DFT results

r2SCAN+rVV10 run on Sr2Hg [I4/mmm] finished: ρ = 5.47 g/cm^3, energy relative to competing phases = -6 meV atom⁻¹, cohesive energy of the solid = 1.96 eV per atom, N(EF) = 0.68 per eV per atom
r2SCAN+D4 run on Ta2Te [P4/mmm] finished: ρ = 12.40 g/cm^3, N(EF) = 0.51 per eV per atom
r2SCAN meta-GGA run on lead monoselenide [Cmcm, orthorhombic] finished: ρ = 8.08 g/cm^3, energy relative to competing phases = 37 meV atom⁻¹, cohesive energy of the solid = 3.31 eV per atom; vs expt.: PbSe (Fm-3m): cohesive energy = 523 kJ/mol (heats of formation); PbSe (clausthalite, cubic, Fm-3m): density = 8.1 g/cm³ (single crystal)
r2SCAN+rVV10 run on Y₃Cu₃As₄ [R3̄m, rhombohedral] finished: ρ = 6.50 g/cm^3, cohesive energy of the solid = 4.85 eV per atom, N(EF) = 0.082 per eV per atom
r2SCAN+U+rVV10 run on CaMn₂O₄ [P2₁/m, monoclinic] finished: ρ = 4.73 g/cm^3; vs expt.: CaMn2O4 (marokite, Pbcm): density = 4.63 g/cm³ (calculated from X-ray cell)
r2SCAN+rVV10 run on Pd₂GeSiSe₂ [Pc, monoclinic] finished: ρ = 7.21 g/cm^3, energy relative to competing phases = 68 meV atom⁻¹, cohesive energy of the solid = 4.33 eV per atom
r2SCAN+rVV10 run on thallous iodide [Fm3̄m, cubic] finished: ρ = 6.55 g/cm^3, energy relative to competing phases = 20 meV atom⁻¹, cohesive energy of the solid = 2.61 eV per atom; vs expt.: TlI (Cmcm): cohesive energy = 425 kJ/mol (heats of formation); TlI (yellow rhombic, Cmcm): density = 7.1 g/cm³
r2SCAN+U run on La₂FeAlO₆ [R3̄, rhombohedral] finished: ρ = 6.56 g/cm^3, energy relative to competing phases = 21 meV atom⁻¹
r2SCAN+U run on Cs2AgMoF6 [Fm-3m] finished: ρ = 5.28 g/cm^3
vdW-DF3-opt2 run on Ta3Se2 [I4/mmm] finished: ρ = 12.05 g/cm^3, energy relative to competing phases = 30 meV atom⁻¹, N(EF) = 0.43 per eV per atom
r2SCAN+rVV10 run on Rb₂LiGdCl₆ [Fm3̄m, cubic] finished: ρ = 3.33 g/cm^3, energy relative to competing phases = 16 meV atom⁻¹, cohesive energy of the solid = 4.00 eV per atom
r2SCAN+rVV10 run on KLiO [P2₁3, cubic] finished: ρ = 2.56 g/cm^3, cohesive energy of the solid = 3.37 eV per atom